Q: What does r²SCAN give for Ru2Si in contact with BAs(001)?
A: The interfacial energy is 1.14 J/m2.

Task: estimate the r²SCAN result for Be in contact with InAs(001).
Answer: interfacial energy 1.57 J/m2

Task: estimate the r²SCAN result for CrB on Si(111).
Answer: interfacial energy 2.04 J/m2

Q: What does r²SCAN give for AuPb2 on GaAs(110)?
A: The interfacial energy is 0.69 J/m2.

Task: estimate the r²SCAN result for CoSi2 on SiGe(001).
Answer: interfacial energy 1.30 J/m2

Task: estimate the r²SCAN result for Ag3In in contact with ZnS(001).
Answer: interfacial energy 0.71 J/m2

Task: estimate the r²SCAN result for ScRu in contact with Cd2SeTe(110).
Answer: interfacial energy -0.84 J/m2

Q: What does r²SCAN give for AuSn in contact with InP(110)?
A: The interfacial energy is 0.44 J/m2.

Q: What does r²SCAN give for ScIr2 in contact with ZnTe(001)?
A: The interfacial energy is 0.44 J/m2.

Task: estimate the r²SCAN result for RuO2 in contact with 6H-SiC(000-1).
Answer: interfacial energy -3.41 J/m2

Task: estimate the r²SCAN result for Y2C in contact with Si(001).
Answer: interfacial energy 0.13 J/m2

Task: estimate the r²SCAN result for ErSb in contact with BeTe(001).
Answer: interfacial energy 0.26 J/m2

Q: What does r²SCAN give for InP3 on c-BN(001)?
A: The interfacial energy is 4.30 J/m2.